1. copper(II) sulfide (CuS) in P6₃mc, hexagonal, (112̄0) face: DFT (r2SCAN) work function Φ 5.6 eV
2. LaPdGe in Pmmn, orthorhombic, (021) face: DFT (r2SCAN) work function Φ 2.7 eV
3. β-zirconium monosilicide, (010) face, 19.9 Å thick: DFT (PBEsol) work function Φ 3.3 eV
4. TiW4 in C2/m, (100) surface, 12.8 Å film: DFT (PBEsol) work function Φ 4.5 eV